First-principles data

optPBE-vdW predicts that CaMg2Cd3 (P4/mmm) has an electronic density of states near the Fermi level (within about 0.2 eV) of 0.370 states/eV per atom.
r2SCAN+rVV10 gives niobium iridium tetratelluride (Pmn21) a computed single-layer band gap of 0.00 eV.
r2SCAN + spin-orbit coupling predicts that K2PbP2O7 (P-1) has a SOC-induced valence-band spin splitting of 0.00 meV, a spin-splitting coefficient α_VB of 0.00 eV Å, a spin-orbit-induced spin splitting in the conduction band of 0.00 meV and a conduction-band spin-splitting coefficient α of 0.00 eV Å.
PBEsol gives a (11-20) film of Pt2Zn4AlSi (about 10 Å thick (on the ordered crystal's own axes), with Ni for the outermost Pt) a mean NN distance of 2.429 Å, a vertical distance between the top and bottom atoms of 8.566 Å and a nearest-neighbour distance from a substitution site to the rest of the slab of 2.173 Å.
SevenNet-l3i5 (machine-learned potential) gives ordered W0.5Mo0.5Pt2 (P4/mmm) (ε_[001] = +0.8%, uniaxial) a cell volume per atom of 15.7 Å³/atom.
r2SCAN+U gives Cl8 Na2 Ti3 (C2/m) a mean Na Bader volume of 9.8 Å3, a mean Ti Bader volume of 12.0 Å3 and a mean Cl Bader volume of 31.4 Å3.
r²SCAN gives Cu3 Pd1 Y2 (Pmm2) a shear modulus G of 20.5 GPa, an E of 57.3 GPa, a ν of 0.40, a density ρ of 7.03 g/cm³, a modulus of hydrostatic compression of 88.5 GPa and a universal anisotropy index (5G_V/G_R + K_V/K_R − 6) of 0.96.
r²SCAN predicts that the (103) surface of YFe2Si2 (I4/mmm) (ending in Fe over Si) has a direction-averaged surface stress (tensile positive) of 0.6 N/m.
HSE06 gives Ba1 Bi2 O1 Sr3(107) (I4mm) (top layer Bi, then Sr (out of SrO) and Sr, from the bulk band edges) an E_vac − E_VBM of 4.20 eV.
r²SCAN predicts that Ag2 La1 Mg1 (Amm2) has a DOS at the Fermi level of 0.84 per eV per atom.
GW (G₀W₀@r2SCAN) gives Ba3As2Sb (P-62m) a computed E_gap of 1.09 eV.
MACE-MPA-0 (machine-learned potential) gives Cu2 Ge1 Pt3 (Cmmm) a minimum optical phonon frequency ω_min at the Γ point (imaginary modes negative) of 54.79 cm-1.
MACE-MPA-0 (machine-learned potential) predicts that In2 Ta1 Ti3 (P4/mmm) (at a pressure of 10 GPa) (remark: without LO-TO splitting) has a highest phonon wavenumber at q = 0 (without LO–TO splitting) of 259 cm-1.
PBEsol+DMFT at 600 K with a fixed double counting, paramagnetic predicts that antiperovskite MgCo3C (Pm-3m) (double counting: fixed, bands: pbesol, kelvin: 600) has a computed paramagnetic-phase band gap from dynamical mean-field theory of 0.0 eV, a DFT+DMFT mass enhancement factor of 1.92, a γ per formula unit (DMFT) of 21.7 mJ/(mol K²), a maximum persistent local moment μ_loc (one Cartesian component, paramagnetic DMFT) of 0.35 μ_B and a maximum instantaneous local moment along a single axis (DMFT) of 1.42 μ_B.
r2SCAN+U predicts that FeSc(AsO4)2 (I-4m2) has a bulk modulus of 166 GPa.
a dielectric-dependent hybrid + spin-orbit coupling gives the Ba0.5Sr0.5ZrO3/LaScO3 heterojunction, pseudomorphic on Ba0.5Sr0.5Zr0.5Sn0.5O3(001) a valence band lineup (first layer measured from the second layer) of -0.457 eV, a computed band gap E_g of the first layer of 5.49 eV and a computed band gap E_g of the second layer of 6.06 eV.
r2SCAN+rVV10 gives In1 Ir2 Ti1 (Fm-3m) (remark: doubtful: it includes the strain energy of another functional's geometry) a formation energy per atom of -0.57 eV atom⁻¹.
r²SCAN predicts that Fr2 Rb2 Se1 (R-3m) has a net spin moment of 0.00 Bohr magnetons per atom.
r²SCAN predicts that Ir in Ag has a rate of change of γ_SF with solute content of 2.493 mJ/m² per at.%, a solute-free stacking fault energy of 18.212 mJ/m² and a volume change per dissolved impurity atom of -4.497 Å3.
r²SCAN gives Ge1 Li2 Zn1 (F-43m) an n-type DOS effective mass of 0.95 m_e, an effective density of states for electrons at T = 300 K of 2.3e+19 cm⁻³, an energy separation between the two lowest conduction bands of 0.60 eV, an effective mass (holes) of 0.14 m_e, a valence-band density-of-states effective mass of 1.0 m_e and an effective density of states in the valence band at 300 K of 2.7e+19 cm⁻³.
r²SCAN gives Sr3 Tl5 (Cmcm) a DOS at the Fermi level of 0.50 per eV per atom.
r2SCAN+rVV10 gives BaPb2(CO3)2F2 (R-3m) an O c-axis RMS displacement at 298 K of 0.141 Å, a root-mean-square displacement of oxygen perpendicular to the c axis at 298 K of 0.096 Å, a F c-axis RMS displacement at 298 K of 0.100 Å and a root-mean-square displacement of fluorine perpendicular to the c axis at 298 K of 0.170 Å.
r²SCAN gives Ca3 Cl8 Pb1 (R-3m) a non-SOC r2SCAN band gap of 4.58 eV.
r2SCAN+rVV10 with HSE06 band edges predicts that S on N's site in h-BN (P63/mmc) has a (+/0) charge transition level above the VBM of 3.88 eV, a (+/0) charge transition level below the CBM of 1.64 eV, a (0/-) charge transition level above the VBM of 4.40 eV and a (0/-) charge transition level below the CBM of 1.12 eV. When BN (cubic, F-43m) is measured, the defect level below the conduction band is 0.32 eV (single crystal, for S, donor, activation energy).
EAM (force field) gives Mo1 Pt7 (P-6m2) a cell volume per atom of 15.3 Å³/atom.
HSE06+BSE predicts that CH4N2Se (P21212) has an E_b^exc of the direct-exciton ground state of 1.631 eV and a lowest bright exciton energy of 3.265 eV.
r2SCAN with HSE06 band edges predicts that Li on Sr's site in SrGa2O4 (P21/c) (site 4e at 0.22 0.61 0.23, in the growth that favours it most) (remark: further charges may be stable) has a formation energy at the VBM for charge state +3 of 2.55 eV, a formation energy at the VBM for charge state +1 of 2.40 eV, a formation energy at the VBM for charge state 0 of 2.13 eV and a formation energy at the VBM for charge state -1 of 3.73 eV.
PET-OMat-S (machine-learned potential) gives Mg3 Se2 Te3 Zn2 (Imm2) a minimum optical phonon frequency ω_min at the Γ point (imaginary modes negative) of 36.71 cm-1.
r2SCAN shifted to the HSE06 gap gives Cu1 O4 Pd1 Sc1 (Imma) a n_a(589 nm) of 2.95, a refractive index along the b axis at 589 nm of 2.49 and a refractive index along the c axis at 589 nm of 4.36.
r²SCAN gives Al6 Ca4 O12 Te1 (I-43m) (T = 300 K) a percentage ratio of third-order to harmonic forces under classical thermal sampling of 15 and a percent of lattice heat conduction due to interband phonon tunneling of 23.
r²SCAN predicts that Al2 Pd2 Sc1 Zn1 (P-3m1) has a bare plasma frequency ω_pl of 5.48 eV, an rms electron group velocity at E_F of 6.62 ×10⁵ m/s, a bulk resistivity × electron mean free path of 11.2 ×10⁻¹⁶ Ω m², a lowest Drude plasma frequency of 4.88 eV, a Drude plasma energy (maximum over directions) of 5.75 eV and a resistivity–mean free path product along the best axis of 10.3 ×10⁻¹⁶ Ω m².
r2SCAN with HSE06 band edges gives the Rh self-interstitial (Rh(i)) in rhodium(III) oxide (Pbcn) (in the growth regime where the defect forms most readily) a midgap formation energy of 6.05 eV.